Computed values

r²SCAN shifted to the HSE06 gap gives sodium strontium zirconium fluoride (Na₂SrZrF₈) (I4̄, #82) a direct absorption onset at α = 1 μm⁻¹ of 8.60 eV, a calculated absorption threshold measured from the band-gap energy of 0.05 eV, a direct absorption onset at α = 10 μm⁻¹ of 9.34 eV, an α_direct at λ = 589 nm of 0.00 per μm and an ideal solar cell efficiency for a 0.5 μm thick absorber with direct absorption only of 0.0 %.
r²SCAN+rVV10 gives TiO₂(100) [P4₂/mnm] with a NaF(100) [Fm3̄m] overlayer a work of separation of 0.219 J m-2, a shortest interatomic distance across the interface of 2.68 Å and an interface dipole potential of -0.181 eV.
r²SCAN with HSE06 band edges predicts that an O self-interstitial in lutetium niobium oxide (LuNbO₄) (P2/c, #13) has a (2+/1+) level relative to the valence band maximum of 0.61 eV, a (2+/1+) level's depth below the conduction band minimum of 4.36 eV, a (1+/0) level relative to the valence band maximum of 0.92 eV, a (1+/0) level's depth below the conduction band minimum of 4.05 eV, a (0/2−) level relative to the valence band maximum of 2.53 eV and a (0/2−) level's depth below the conduction band minimum of 2.44 eV.
r²SCAN+SOC predicts that a (112̄0)-oriented surface of BaSr₂Cu intermetallic (R3̄m, #166) (4.3 Å thick layer) has a calculated band gap of 0.0 eV.
r2SCAN meta-GGA predicts that BiGaIr2S6 (P21/m) has a volume of 20 Å^3/atom.
PET-OMat-S (machine-learned potential) predicts that Sc2Co3Ir3B4 (Cmmm) has a volume of 12 Å^3/atom.
DFT (PBEsol) predicts that Ge₂Sn₄SiC (Amm2, #38) (ε_[100] = -1.6%, uniaxial) has a mean density of states in a window of roughly ±0.2 eV centred on EF of 0.196 states/eV per atom, an elastic strain energy of 1.242 meV atom⁻¹ and a uniaxial tensile stress (negative in compression) of -1.100 GPa.
r2SCAN meta-GGA predicts that Gd₂Re₂Si₂B (C2/m, #12) has a magnitude of ms(Gd) with SOC of 7.00 μB and a net spin moment μS from a spin-orbit calculation of 14.23 μB per formula unit.
DFT (PBEsol) predicts that barium oxide (BaO₃) (Aea2, #41) has a static relative permittivity of 10.
DFT (PBEsol) predicts that Zn substituting for Mn (site 3 of 4) in Mn (I-43m) (1 in 29) (remark: doubtful) has a mean density of states in a window of roughly ±0.4 eV centred on EF of 1.270 states/eV per atom and a spin polarisation of the electronic states near the Fermi level of 5.82 %.
r²SCAN+U gives Cs2MnNb6Cl18 (R-3) a ΔHf of -1.7 eV/atom.
HSE06 with spin–orbit coupling predicts that n-type conduction in lanthanum yttrium oxide (La₃YO₆) (Ia3̄, #206) has a Seebeck coefficient (1e+18 cm⁻³ doping, 600 K) of -520 μV/K, a Seebeck coefficient (1e+19 cm⁻³ doping, 600 K) of -324 μV/K, a Seebeck coefficient (1e+20 cm⁻³ doping, 600 K) of -145 μV/K and a Seebeck coefficient (1e+21 cm⁻³ doping, 600 K) of -33 μV/K.